tetragonal SrSnTa2O7 in I-4m2, no. 119
functional: r2SCAN + spin-orbit coupling
remark: The undoped crystal's own electrons and holes change the coefficient by 10 μV/K or more up to 10¹⁸ per cm³ at 600 K and up to 10¹⁹ at 900 K, and the second set's often at heavier doping and lower temperature too. Those values, of which some even have their sign reversed, hang on the gap, and on giving electrons and holes the same relaxation time. r2SCAN usually makes a gap too narrow. HSE06 gives these bands a gap of 1.33 eV
undoped carriers of each sign (600 K): 8.4e+16 per cm³
undoped carriers of each sign (900 K): 1.5e+18 per cm³

tetragonal Nb2Ir2InSb in I-42d, no. 122
functional: HSE06 + spin-orbit coupling
undoped carriers of each sign (600 K): 2.8e+15 per cm³
undoped carriers of each sign (900 K): 1.8e+17 per cm³

hexagonal ZnMoN2 in P6_3/mmc, no. 194
functional: r2SCAN + spin-orbit coupling
remark: The undoped crystal's own electrons and holes change the coefficient by 10 μV/K or more up to 10¹⁹ per cm³ at 600 K and up to 10¹⁹ at 900 K, and the second set's often at heavier doping and lower temperature too. Those values, of which some even have their sign reversed, hang on the gap, and on giving electrons and holes the same relaxation time. r2SCAN usually makes a gap too narrow. HSE06 gives these bands a gap of 0.98 eV
undoped carriers of each sign (300 K): 3.4e+15 per cm³
undoped carriers of each sign (600 K): 9.6e+17 per cm³
undoped carriers of each sign (900 K): 8.3e+18 per cm³

InSnSbSe in R3m
functional: HSE06 + spin-orbit coupling
undoped carriers of each sign (300 K): 3.8e+19 per cm³
undoped carriers of each sign (600 K): 4.6e+19 per cm³
undoped carriers of each sign (900 K): 5.9e+19 per cm³